Calculated properties

crystal	space group	functional	result
La8CoNi2	C2/m, No. 12	r2SCAN	stiffness coefficient c46 -1.7 GPa
La4Ir3Cu	Pmm2	r2SCAN	stiffness coefficient c11 117 GPa; stiffness coefficient c12 72.8 GPa; stiffness coefficient c13 58.9 GPa; stiffness coefficient c22 102 GPa; stiffness coefficient c23 76.8 GPa; stiffness coefficient c33 99.5 GPa
Sr2Ru2CP2	C2/m	r2SCAN	stiffness coefficient c11 208 GPa; stiffness coefficient c12 55.3 GPa; stiffness coefficient c13 46.7 GPa; stiffness coefficient c22 164 GPa; stiffness coefficient c23 61.5 GPa; stiffness coefficient c33 125 GPa
C9H9CuIN3	P-1	r2SCAN+rVV10	stiffness coefficient c24 0.1 GPa; stiffness coefficient c25 0.0 GPa; stiffness coefficient c26 -1.6 GPa; stiffness coefficient c34 -8.0 GPa; stiffness coefficient c35 -2.8 GPa; stiffness coefficient c36 1.1 GPa
Zr3Ti2Pt3	P63/mcm	r2SCAN	stiffness coefficient c11 267 GPa; stiffness coefficient c12 122 GPa; stiffness coefficient c13 105 GPa; stiffness coefficient c33 266 GPa; stiffness coefficient c44 56.1 GPa
Sr2P6O17	P21, No. 4	r2SCAN	stiffness coefficient c44 21.3 GPa; stiffness coefficient c55 36.0 GPa; stiffness coefficient c66 20.1 GPa; stiffness coefficient c15 3.2 GPa; stiffness coefficient c25 2.4 GPa; stiffness coefficient c35 -7.9 GPa
Ca2SiO4	P21/c, No. 14	r2SCAN	stiffness coefficient c44 52.5 GPa; stiffness coefficient c55 49.3 GPa; stiffness coefficient c66 50.9 GPa; stiffness coefficient c15 -17.3 GPa; stiffness coefficient c25 9.5 GPa; stiffness coefficient c35 -4.4 GPa
Sr4YTe5	I4/m, No. 87	r2SCAN+rVV10	stiffness coefficient c11 93.8 GPa; stiffness coefficient c12 21.5 GPa; stiffness coefficient c13 10.3 GPa; stiffness coefficient c33 105 GPa; stiffness coefficient c44 16.6 GPa; stiffness coefficient c66 28.0 GPa
Sr2Fe3O3Se2	Pbam, No. 55	r2SCAN	stiffness coefficient c11 119 GPa; stiffness coefficient c12 49.2 GPa; stiffness coefficient c13 92.7 GPa; stiffness coefficient c22 99.5 GPa; stiffness coefficient c23 59.9 GPa; stiffness coefficient c33 192 GPa
Ta6NbMo2	C2/m, No. 12	r2SCAN	stiffness coefficient c44 50.8 GPa; stiffness coefficient c55 69.0 GPa; stiffness coefficient c66 62.0 GPa; stiffness coefficient c15 6.7 GPa; stiffness coefficient c25 -0.1 GPa; stiffness coefficient c35 -8.8 GPa
alpha-Ni2P2O7	P21/c, No. 14	r2SCAN+U	stiffness coefficient c46 -24.0 GPa
ordered Hf1.5Zr0.5Ni	Fmm2, No. 42	r2SCAN	stiffness coefficient c44 11.9 GPa; stiffness coefficient c55 17.2 GPa; stiffness coefficient c66 36.7 GPa
Y2AlSi	Amm2	r2SCAN	stiffness coefficient c11 165 GPa; stiffness coefficient c12 52.4 GPa; stiffness coefficient c13 29.0 GPa; stiffness coefficient c22 123 GPa; stiffness coefficient c23 46.2 GPa; stiffness coefficient c33 168 GPa
VNiPt6	P4/mmm, No. 123	r2SCAN	stiffness coefficient c11 348 GPa; stiffness coefficient c12 189 GPa; stiffness coefficient c13 190 GPa; stiffness coefficient c33 354 GPa; stiffness coefficient c44 118 GPa; stiffness coefficient c66 127 GPa
HgSnS	P21/m, No. 11	r2SCAN+rVV10	stiffness coefficient c11 34.1 GPa; stiffness coefficient c12 17.9 GPa; stiffness coefficient c13 14.3 GPa; stiffness coefficient c22 41.8 GPa; stiffness coefficient c23 21.5 GPa; stiffness coefficient c33 22.7 GPa
C18H12Br2	P21/c, No. 14	r2SCAN+rVV10	stiffness coefficient c11 14.9 GPa; stiffness coefficient c12 11.4 GPa; stiffness coefficient c13 11.7 GPa; stiffness coefficient c22 18.1 GPa; stiffness coefficient c23 11.0 GPa; stiffness coefficient c33 17.6 GPa
La2Pd4GaSi3	P-4m2, No. 115	r2SCAN	stiffness coefficient c11 189 GPa; stiffness coefficient c12 69.3 GPa; stiffness coefficient c13 110 GPa; stiffness coefficient c33 168 GPa; stiffness coefficient c44 61.1 GPa; stiffness coefficient c66 26.9 GPa
Ba2Rh3IrSn4	P-4m2	r2SCAN	stiffness coefficient c11 130 GPa; stiffness coefficient c12 66.4 GPa; stiffness coefficient c13 79.5 GPa; stiffness coefficient c33 111 GPa; stiffness coefficient c44 37.8 GPa; stiffness coefficient c66 25.8 GPa
Zr5CuSb3	P63/mcm, No. 193	r2SCAN	stiffness coefficient c11 235 GPa; stiffness coefficient c12 80.8 GPa; stiffness coefficient c13 61.0 GPa; stiffness coefficient c33 243 GPa; stiffness coefficient c44 61.6 GPa
Y2ScZn3	P-3m1, No. 164	r2SCAN	stiffness coefficient c11 134 GPa; stiffness coefficient c12 43.8 GPa; stiffness coefficient c13 33.8 GPa; stiffness coefficient c33 141 GPa; stiffness coefficient c44 36.0 GPa; stiffness coefficient c14 12.7 GPa
C17H20O	Cc	r2SCAN+rVV10	stiffness coefficient c46 -1.6 GPa
Ag2CdSnSe2S2	C2, No. 5	r2SCAN+rVV10 and r2SCAN	stiffness coefficient c44 19.3 GPa; stiffness coefficient c55 11.5 GPa; stiffness coefficient c66 17.8 GPa; stiffness coefficient c15 -2.6 GPa; stiffness coefficient c25 0.3 GPa; stiffness coefficient c35 5.5 GPa
Y3IrIn5	P-62m, No. 189	r2SCAN	stiffness coefficient c11 132 GPa; stiffness coefficient c12 47.1 GPa; stiffness coefficient c13 53.2 GPa; stiffness coefficient c33 128 GPa; stiffness coefficient c44 60.2 GPa
Y2GaSbO7	Imma, No. 74	r2SCAN	stiffness coefficient c11 334 GPa; stiffness coefficient c12 134 GPa; stiffness coefficient c13 123 GPa; stiffness coefficient c22 329 GPa; stiffness coefficient c23 104 GPa; stiffness coefficient c33 342 GPa
SrSi6N8	Imm2	r2SCAN	stiffness coefficient c44 84.9 GPa; stiffness coefficient c55 132 GPa; stiffness coefficient c66 93.5 GPa
Mg2VRh5B2	P4/mbm	r2SCAN	stiffness coefficient c11 308 GPa; stiffness coefficient c12 153 GPa; stiffness coefficient c13 136 GPa; stiffness coefficient c33 407 GPa; stiffness coefficient c44 98.7 GPa; stiffness coefficient c66 91.7 GPa
Ca5MgSe6	C2/m	r2SCAN+rVV10	stiffness coefficient c44 42.6 GPa; stiffness coefficient c55 43.2 GPa; stiffness coefficient c66 36.8 GPa; stiffness coefficient c15 -8.7 GPa; stiffness coefficient c25 8.1 GPa; stiffness coefficient c35 -0.3 GPa
Fr2PbBr2Cl2	I4/mmm, No. 139	r2SCAN+rVV10	stiffness coefficient c11 45.2 GPa; stiffness coefficient c12 7.0 GPa; stiffness coefficient c13 8.1 GPa; stiffness coefficient c33 35.3 GPa; stiffness coefficient c44 2.5 GPa; stiffness coefficient c66 5.8 GPa
Ca2NiIrO6	P21/c, No. 14	r2SCAN+U	stiffness coefficient c11 230 GPa; stiffness coefficient c12 121 GPa; stiffness coefficient c13 105 GPa; stiffness coefficient c22 244 GPa; stiffness coefficient c23 110 GPa; stiffness coefficient c33 257 GPa
Ag3NbTe2Se2	Cmm2, No. 35	r2SCAN+rVV10 and r2SCAN	stiffness coefficient c11 42.7 GPa; stiffness coefficient c12 21.4 GPa; stiffness coefficient c13 11.9 GPa; stiffness coefficient c22 41.1 GPa; stiffness coefficient c23 12.1 GPa; stiffness coefficient c33 48.0 GPa
LiMn4O8	P212121, No. 19	r2SCAN+U	stiffness coefficient c11 183 GPa; stiffness coefficient c12 99.2 GPa; stiffness coefficient c13 81.3 GPa; stiffness coefficient c22 184 GPa; stiffness coefficient c23 82.4 GPa; stiffness coefficient c33 187 GPa
Sr2MnRh3Ge4	P-4m2, No. 115	r2SCAN	stiffness coefficient c11 132 GPa; stiffness coefficient c12 65.4 GPa; stiffness coefficient c13 86.8 GPa; stiffness coefficient c33 127 GPa; stiffness coefficient c44 48.7 GPa; stiffness coefficient c66 17.5 GPa